{"compound": "MoVS2Se2", "space_group": "P-6m2, no. 187", "method": "r²SCAN", "total spin moment per formula unit [μB]": 0.91}
{"compound": "ThRh3", "space_group": "Pm-3m", "method": "r²SCAN", "magnetic moment [μB/formula unit]": 0.00}